- Ge2 Rh2 Sc1 in I4/mmm: r²SCAN unit cell volume (10 atoms) 165.7 Å³
- As1 Zr1 in R3m: r²SCAN unit cell volume (hexagonal axes, Z = 6) 245.7 Å³, volume per atom 20.48 Å³
- P1 Sn1 Ti2 in P6_3/mmc: r²SCAN unit cell volume 144.3 Å³, number of atoms in the cell 8
- Cd1 Ge1 In2 Sb4 in I-42m: HSE06+D3 unit cell volume 506.9 Å³, number of formula units Z 2
- O7 Sn1 V2 in Pa-3: r²SCAN unit cell volume (Z = 4) 674.8 Å³
- ordered Hf0.25Ti0.75O2 in Cm: PBEsol unit cell volume (24 atoms) 299.3 Å³
- As4 Ca1 W1 Zn2 in I-42m: HISS unit cell volume (16 atoms) 406.5 Å³, volume per atom 25.41 Å³
- Ca3 N1 Si1 in Pm-3m: r²SCAN unit cell volume (5 atoms) 109.6 Å³
- Ir8 Ni3 in C2/m: PBEsol unit cell volume (22 atoms) 289.2 Å³
- In3 S6 Sc1 in R3: r²SCAN unit cell volume (hexagonal axes, 30 atoms) 661.5 Å³
- Ce1 Co2 K1 O6 in P4/mmm: MACE-MPA-0 (machine-learned potential) unit cell volume (10 atoms) 112.3 Å³
- Br1 Cl3 K1 Pd1 Tl1 in Pm: r2SCAN+SOC unit cell volume 217.3 Å³, number of atoms in the cell 7, volume per atom 31.05 Å³
- Ge1 Si1 in P-6m2: PBE unit cell volume 175.5 Å³, number of formula units Z 4, volume per atom 21.94 Å³
- Ga1 O6 Sr2 Ta1 in I4/m: HSE06 unit cell volume 244.8 Å³, number of formula units Z 2
- Ba3 Ge1 O9 Si2 in R-3m: HSE06 unit cell volume (hexagonal axes) 544.3 Å³, number of formula units Z 3, volume per atom 12.10 Å³
- Si3 V5 in I4/mcm: r2SCANh unit cell volume (Z = 4) 406.1 Å³, volume per atom 12.69 Å³
- NiCrO3 in R3c: r2SCAN+U+rVV10 unit cell volume (hexagonal axes, Z = 6) 281.1 Å³, volume per atom 9.370 Å³
- Al3 Mo2 Pt2 Ti1 in P4mm: HSE06 unit cell volume (Z = 1) 120.5 Å³
- Co2 N1 in Pbcn: PBEsol unit cell volume 105.1 Å³, number of atoms in the cell 12
- Ca4Mg3Cd in Im-3m: PBEsol unit cell volume 467.5 Å³, number of atoms in the cell 16
- Hg6 S6 Ti1 V2 in R-3: r²SCAN unit cell volume (hexagonal axes, 45 atoms) 1020 Å³
- Ge4 Ni1 in P3_121: SevenNet-l3i5 (machine-learned potential) unit cell volume (Z = 3) 255.0 Å³
- Cd1 Mn1 Te2 in P-3m1: PBEsol unit cell volume (Z = 1) 100.9 Å³
- Al1 Li1 P2 S6 in P-31c: HSE06+D3 unit cell volume (Z = 2) 371.0 Å³, volume per atom 18.55 Å³
- Al5 In1 Sb6 in P31m: PET-OMAD-S+D3(BJ) (machine-learned potential) unit cell volume (12 atoms) 347.3 Å³
- Ba1 P2 Sb1 in C2/m: PBEsol unit cell volume (Z = 4) 423.7 Å³, volume per atom 26.48 Å³
- Cs1 Cu2 Se6 Ti2 Tl1 in Pm: PBEsol unit cell volume (12 atoms) 282.7 Å³
- Ge6 La2 Sr1 in P6/mmm: r²SCAN unit cell volume 221.0 Å³, number of formula units Z 1
- Co1 Ir1 Si2 Ta2 in P-4m2: SevenNet-0 (machine-learned potential) unit cell volume 195.4 Å³, number of formula units Z 2, volume per atom 16.29 Å³
- Mg2 O3 Zn1 in P2_1/m: r2SCAN+rVV10 unit cell volume (Z = 2) 132.2 Å³, volume per atom 11.01 Å³
- Cl1 I1 Sn1 in Pnma: rVV10 unit cell volume 383.0 Å³, number of formula units Z 4
- fcc Ni: PBE unit cell volume (4 atoms) 43.54 Å³